Simulation summary

* YPm4Ce3N8 [R-3m]: r²SCAN electrons per atom (filled shells, Ce 5d) 1.7, band centre from the Fermi level (filled shells, Ce 5d) -2.98 eV, electrons per atom (filled shells, Ce 4f) 1.0, band centre from the Fermi level (filled shells, Ce 4f) -1.16 eV, electrons per atom (filled shells, Pm 5d) 1.5, band centre from the Fermi level (filled shells, Pm 5d) -2.79 eV
* SnCdCs2Br6 [Fm-3m]: WC electron effective mass 0.23 m_e
* PuBaNa2Br8 [P2/m]: r2SCAN+rVV10 sizes of spin moments (with spin-orbit coupling, Pu) 3.83 μB, net spin moment (with spin-orbit coupling) 3.88 μB per formula unit
* BaSrAs [F-43m]: r2SCAN+rVV10 electrons per atom (filled shells, Ba 5p) 6.0, band centre from the Fermi level (filled shells, Ba 5p) -14.47 eV, electrons per atom (filled shells, As 4s) 1.8, band centre from the Fermi level (filled shells, As 4s) -10.51 eV, electrons per atom (filled shells, As 4p) 4.9, band centre from the Fermi level (filled shells, As 4p) -2.62 eV
* BiCaK [P4/nmm]: MACE-MPA-0 (machine-learned potential) volume 39.8 Å³/atom
* ReTiS3Se [P3m1]: rVV10 elastic constant C13 11.51 GPa, elastic constant C33 72.34 GPa, elastic constant C44 10.73 GPa, largest spin moment on one atom 0.302 μB, Poisson's ratio (Hill average) 0.336
* NbCr2O6 [P21/c]: r2SCAN+U (remark: the magnetic order is undecided) largest atomic moment 2.17 μB, magnetisation 0.62 T, size of the spin polarisation at Fermi level 100 %, lead of parallel spins over the best other order 4 meV per magnetic atom
* Bi2Y3Sb [P-3m1]: r2SCAN+rVV10 permittivity at 633 nm (ε1) 10, permittivity at 633 nm (ε2) 13
* Ir(110)/Sc2O3(110) Schottky contact: r2SCAN+rVV10 with HSE06 band edges (remark: this method failed a lab check: a barrier's change between two metals on one substrate) electron barrier 2.52 eV, hole barrier 3.16 eV
* ThCaK2S4 [P2/m]: r2SCAN+rVV10 shifted to the HSE06 gap onset of direct absorption at 1 per μm 3.77 eV, theoretical onset above band gap 0.53 eV, onset of direct absorption at 10 per μm 4.17 eV, direct absorption at 589 nm 0.00 per μm, efficiency of an ideal solar cell 0.5 μm thick by direct absorption 0.8 %
* CoRhMnSi [F-43m], under biaxial strain of -3% in the (001) plane: LDA magnetic moment 1.13 μB/atom
* Mo3Se2S4 [P-6m2]: r2SCAN and r2SCAN+rVV10 largest Pockels coefficient 0.16 pm/V, largest n3r 9.21 pm/V, largest n3r over the permittivity along the field 0.64 pm/V